DFT results

With HSE06, we obtain for a platinum-on-germanium substitution in germanium disulphide (GeS₂) (No. 122) (1 in 10) a theoretical gap between filled and empty levels of 1.082 eV, a net spin moment of the cell of 2 μB and a largest spin moment on one atom of 0.647 μB.